Computed values

Calculations on CdVF6 (P-1) with HSE06 yield a maximum magnitude of the atomic-sphere moment μ(V) of 0.78 Bohr magnetons.

With PBEsol, we obtain for filled skutterudite LaFe4Sb12 a bulk elastic modulus of 100 GPa. Experimentally, it has a bulk modulus of 89 GPa (skutterudite, 298 K, 99% dense).

Calculations on Ti3NiIr2In2Al (Amm2) with r2SCAN yield an indium 5s occupation number per atom of 1.1, a barycentre of the filled part of the In 5s band referenced to the Fermi energy of -6.58 eV, an indium 5p occupation number per atom of 2.5, a barycentre of the filled part of the In 5p band referenced to the Fermi energy of -3.44 eV, an aluminum 3p occupation number per atom of 2.4 and a barycentre of the filled part of the Al 3p band referenced to the Fermi energy of -3.57 eV.

With r2SCAN, we obtain for LaNiSb (F-43m) a mean force-constant self-term for La of 136 N/m, a mean force-constant self-term for Ni of 35 N/m and a mean force-constant self-term for Sb of 111 N/m.